| Crystal | Symmetry | Method | N 2p orbital occupancy per atom | Occupied N 2p band center relative to the valence band maximum [eV] | S 3p orbital occupancy per atom | Occupied S 3p band center relative to the valence band maximum [eV] |
|---|---|---|---|---|---|---|
| C15H11NO2S6 | P-1 | r2SCAN+rVV10 | 3.2 | -4.53 | 3.8 | -4.72 |